Computed values

| compound | symmetry | method | largest instantaneous local magnetic moment along one axis from DMFT [Bohr magnetons] | largest long-lived local moment along one axis in paramagnetic DMFT [Bohr magnetons] |
|---|---|---|---|---|
| monoclinic FePO4 | P21/c | PBEsol+DMFT at 600 K, paramagnetic | 4.76 | 4.70 |